Q: What does rSCAN give for cubic CsSnBr3 (space group Pm-3m)?
A: The volume of the unit cell is 199.2 Å³ and the number of atoms in the cell is 5.

Task: estimate the PET-OMat-S (machine-learned potential) result for the Co-Ni-Pd compound Co12NiPd3 (space group P-6m2).
Answer: cell volume V (16 atoms) 188.8 Å³

Task: estimate the PET-MAD-S 1.6 (machine-learned potential) result for HfZr3C3N (space group Amm2).
Answer: unit-cell volume 203.6 Å³ and number of formula units Z 2

Task: estimate the PET-OMat-S (machine-learned potential) result for Ag2ScSn (space group P4/mmm).
Answer: cell volume V 81.23 Å³ and number of atoms in the cell 4